First-principles data

HgZn4SeTe4 [P1, no. 1] (+2.4% biaxial strain in (001), no Poisson relaxation) was studied in HSE06, where its average nearest-neighbor distance ⟨dNN⟩ equals 2.632 Å, its minimum first-shell distance around Te equals 2.684 Å and its maximum first-shell Te–neighbour separation r_max equals 2.863 Å.
Within HSE06, cubic aluminum nitride [F-43m, no. 216] (+4.5% shear, axes [110] and [001]) is found to have an average nearest-neighbor distance ⟨dNN⟩ of 1.872 Å, a minimum first-shell distance around N of 1.872 Å and a maximum first-shell N–neighbour separation r_max of 1.910 Å.